Computed values

PBEsol run on HfO2: polar orthorhombic HfO2 with 1 C and 1 La added, and 1 Hf and 2 O removed, in charge state +1, structure 42f0fd finished: energy from the start = 0.23 eV
r2SCAN+U run on tetragonal MnBeCl4 (I-42m) finished: largest atomic moment = 4.39 μB, magnetisation = 0.00 T, lead of parallel spins over the best other order = -2.5 meV per magnetic atom